DFT (r2SCAN) predicts that YNi4Zn (F-43m) has a principal EFG component V$_{zz}$ at the Y site of 0.00 ×10²¹ V/m², a principal EFG component V$_{zz}$ at the Ni site of -1.99 ×10²¹ V/m², a (V$_{xx}$ − V$_{yy}$)/V$_{zz}$ at the Ni site of 0.00, a Ni NQCC (absolute value) of 7.80 MHz, a highest Ni NQR frequency of 3.90 MHz and a principal EFG component V$_{zz}$ at the Zn site of 0.00 ×10²¹ V/m². DFT (r2SCAN) predicts that Eu2BN2I (P21/m) has an average electron effective mass of 0.47 m_0. DFT (PBEsol) gives K$_2$LiTlI$_4$ (P2/m) (remark: without LO-TO splitting) a maximum zone-center phonon frequency (no LO-TO splitting) of 160 cm-1. r2SCAN with HSE06 band edges predicts that Cu vacancy in AgCuAl2Se4 (I-42m) (in the growth that favours it most) has a formation energy with the Fermi level at midgap of -0.40 eV. DFT (r2SCAN) gives MAX-phase Ti$_2$GaC a bulk resistivity at room temperature of 15.0 μΩ·cm. r2SCAN+U gives Na$_3$Ni$_2$SnO$_6$ (P$\bar{1}$) an electron density-of-states effective mass of 5.4 m_0, a conduction band effective density of states N$_c$ at 300 K of 3.2e+20 cm⁻³, a separation between the lowest conduction band and the next one of the same spin of 0.02 eV, an energy separation to the opposite-spin conduction band minimum of 1.89 eV, a hole effective mass of 4.4 m_0 and a m*$_{DOS}$,h of 4.5 m_0. DFT (r2SCAN) gives the (100) LaNiGa surface (P2$_1$/c) (terminated by La over Ga) an outward displacement of the outermost La atoms relative to the slab centre of -0.07 Å. r2SCAN+rVV10 predicts that Hf$_2$TaSe$_6$ (C2/m) has a principal EFG component V$_{zz}$ at the Hf site of -8.54 ×10²¹ V/m², a (V$_{xx}$ − V$_{yy}$)/V$_{zz}$ at the Hf site of 0.33, a Hf NQCC (absolute value) of 696 MHz, a highest Hf NQR frequency of 147 MHz, a principal EFG component V$_{zz}$ at the Ta site of -14.2 ×10²¹ V/m² and a (V$_{xx}$ − V$_{yy}$)/V$_{zz}$ at the Ta site of 0.58. r2SCAN+U shifted to the HSE06 gap gives HgV2(P2O7)2 (P-1) a theoretical onset energy in excess of the band gap E$_g$ of 0.21 eV, a photon energy at which the direct absorption coefficient reaches 10 μm⁻¹ of 3.85 eV, an absorption coefficient at 589 nm from direct transitions of 0.00 per μm and an ideal solar cell efficiency for a 0.5 μm thick absorber with direct absorption only of 6.1 %. r2SCAN+rVV10, at 300 K with vibrations predicts that GaAlSb$_2$ (R3m) has an equilibrium volume at 300 K (r2SCAN + phonons) of 29.01 Å³/atom. r2SCAN+U gives CaCdMnF6 (P42nm) an electron density-of-states effective mass of 0.35 m_0, a conduction band effective density of states N$_c$ at 300 K of 5.2e+18 cm⁻³, a separation between the lowest conduction band and the next one of the same spin of 1.22 eV, an energy separation to the opposite-spin conduction band minimum of 0.27 eV, a hole effective mass of 6.4 m_0 and a m*$_{DOS}$,h of 14 m_0. r2SCAN+rVV10 gives BaSrAsH (P63mc) an electron density-of-states effective mass of 6.4 m_0, a conduction band effective density of states N$_c$ at 300 K of 4e+20 cm⁻³, an E$_{CB2}$ − E$_{CB1}$ of 0.00 eV, a hole effective mass of 2.3 m_0, a m*$_{DOS}$,h of 7.6 m_0 and a valence-band effective DOS at 300 K of 5.3e+20 cm⁻³. DFT (r2SCAN) predicts that NbCoP (Pnma) has an rms vibrational amplitude of niobium along a single axis at T = 0 K of 0.032 Å, an rms vibrational amplitude of cobalt along a single axis at T = 0 K of 0.038 Å and an rms vibrational amplitude of phosphorus along a single axis at T = 0 K of 0.042 Å. r2SCAN with HSE06 band edges gives interstitial Cu in TlHCO2 (Pnna) (in the growth that favours it most) (remark: further charges may be stable) a formation energy at the VBM for charge state 0 of 2.64 eV and a formation energy at the VBM for charge state -1 of 5.64 eV. DFT (r2SCAN) gives BaMg9Au3 (C2/m) a formation energy per atom of -0.34 eV atom⁻¹. DFT (r2SCAN) gives LaNiPdAs$_2$ (P4/nmm) a partial DOS of La 5d states at E$_F$ per eV and La atom of 0.27, a partial DOS of La 4f states at E$_F$ per eV and La atom of 0.083, a partial DOS of Ni 3d states at E$_F$ per eV and Ni atom of 0.36, a partial DOS of Pd 4d states at E$_F$ per eV and Pd atom of 0.36, a partial DOS of As 4s states at E$_F$ per eV and As atom of 0.023 and a partial DOS of As 4p states at E$_F$ per eV and As atom of 0.30. DFT (r2SCAN) predicts that Pb$_2$IrF$_8$ (C2/m) has a magnetization of 0.065 T. DFT (r2SCAN) gives Sc$_2$Zn$_3$Sn (Fmmm) a net magnetic moment μ of 0.06 μ_B/atom. r2SCAN+rVV10 with HSE06 band edges gives P63/m Si3N4(10-10) on Pnma LaFeO3(001), fit 2 a valence band offset (film relative to the substrate) of 1.16 eV and a conduction band offset (film relative to the substrate) of 3.29 eV. r2SCAN+rVV10 gives InNb3Te3 (P21/m) an average QTAIM charge of In of 0.54 e, an average QTAIM charge of Nb of 0.66 e and an average QTAIM charge of Te of -0.84 e. r2SCAN+U gives HgNpO4 (Cmmm) a bulk modulus K of 69 GPa. DFT (r2SCAN) gives ScHf$_3$C$_2$S$_2$ (P3m1) a modulus of elasticity in shear of 127 GPa, an elastic modulus of 304 GPa, a transverse contraction ratio of 0.20, a theoretical density of 9.27 g/cm^3, an incompressibility K of 169 GPa and a Ranganathan–Ostoja-Starzewski anisotropy index of 0.01. r2SCAN+SOC predicts that holes in the valence band of LaZn$_2$PN$_4$ (I$\bar{4}$2m) has an absolute Seebeck coefficient S(T = 900 K) at doping level N = 1e+18 cm⁻³ of 786 uV/K, an absolute Seebeck coefficient S(T = 900 K) at doping level N = 1e+19 cm⁻³ of 587 uV/K, an absolute Seebeck coefficient S(T = 900 K) at doping level N = 1e+20 cm⁻³ of 392 uV/K and an absolute Seebeck coefficient S(T = 900 K) at doping level N = 1e+21 cm⁻³ of 208 uV/K. r2SCAN+rVV10 predicts that PuSnOSe$_2$ (P4/nmm) has a per-atom electron population of the occupied Sn(5p) states of 1.5, a mean energy of the filled tin 5p states measured from the Fermi level of -3.75 eV, a per-atom electron population of the occupied O(2p) states of 4.7, a mean energy of the filled oxygen 2p states measured from the Fermi level of -4.80 eV, a per-atom electron population of the occupied Se(4p) states of 4.5 and a mean energy of the filled selenium 4p states measured from the Fermi level of -3.06 eV.